{"compound": "Pt2In3", "space_group": "P-3m1", "method": "PET-OMat-S (machine-learned potential)", "volume of the conventional unit cell [Å³]": 104.2, "number of formula units Z": 1}
{"compound": "B2 CoTi", "space_group": "Pm-3m", "method": "OFR2", "volume of the conventional unit cell (2 atoms) [Å³]": 26.16}
{"compound": "cubanite (CuFe2S3)", "space_group": "Pnma", "method": "HSEsol", "volume of the conventional unit cell (24 atoms) [Å³]": 443.8, "volume per atom [Å³]": 18.49}
{"compound": "C₄H₈N₂O", "space_group": "P2₁/c", "method": "r2SCAN+rVV10", "volume of the conventional unit cell [Å³]": 461.4, "number of atoms in the cell": 60}
{"compound": "CoMo₄NbTa₂W", "space_group": "Cm", "method": "PBEsol", "volume of the conventional unit cell (Z = 2) [Å³]": 280.5}
{"compound": "Sr3MgPt8", "space_group": "R3m", "method": "r2SCAN", "volume of the conventional unit cell (hexagonal axes, 36 atoms) [Å³]": 692.3}
{"compound": "Hf₂O (hafnium oxide)", "space_group": "Pnnm", "method": "r2SCAN", "volume of the conventional unit cell [Å³]": 91.44, "number of formula units Z": 2, "volume per atom [Å³]": 15.24}
{"compound": "AlBaLiO₁₂Si₃V₂", "space_group": "P2₁", "method": "r2SCAN+U", "volume of the conventional unit cell [Å³]": 466.8, "number of formula units Z": 2}
{"compound": "NbReB", "space_group": "Fmmm", "method": "PBE", "volume of the conventional unit cell (Z = 8) [Å³]": 301.6}
{"compound": "Au₂HfSSe₂", "space_group": "C2/m", "method": "OFR2", "volume of the conventional unit cell (24 atoms) [Å³]": 539.5, "volume per atom [Å³]": 22.48}
{"compound": "MnCuF₄ (manganese copper fluoride)", "space_group": "Cmmm", "method": "PBEsol", "volume of the conventional unit cell [Å³]": 141.9, "number of formula units Z": 2}
{"compound": "NaLaTi2O6", "space_group": "R3", "method": "optB88-vdW", "volume of the conventional unit cell (hexagonal axes, Z = 3) [Å³]": 352.8}